Formula, Symmetry, Theory, Unit cell volume [Å³], Number of formula units Z, Volume per atom [Å³]
Ge2Mn6ScSn4, "P6/mmm, No. 191", r²SCAN, 226.6, 1, 17.43
IrPdSi2, "P21/m, No. 11", SevenNet-l3i5 (machine-learned potential), 119.2, 2, 14.91